Computed values

With HSE06, we obtain for Ni3PtTiSi3 (Cmm2) a calculated energy band gap of 0.00 eV. Calculations on BaCa2(AsO4)2 (R-3) with r2SCAN yield a principal component of the electric field gradient at the barium site of -17.4 ×10²¹ V/m², an EFG asymmetry parameter η at the Ba site of 0.00, a Ba quadrupolar coupling constant CQ (absolute value) of 99.2 MHz, a Ba NQR frequency ν_NQR (highest line) of 49.6 MHz, a principal component of the electric field gradient at the calcium site of 0.46 ×10²¹ V/m² and an EFG asymmetry parameter η at the Ca site of 0.00. With r2SCAN, we obtain for Zn2AuBa8 (#12) a volume magnetization μ0M of 0.014 T and a spin polarisation at the Fermi level of -16 %. With r2SCAN, we obtain for Ta2V3Mn (R-3m) a nearest-neighbour bond length d(V–Mn) of 2.46 angstrom and a nearest-neighbour bond length d(Ta–V) of 2.87 angstrom.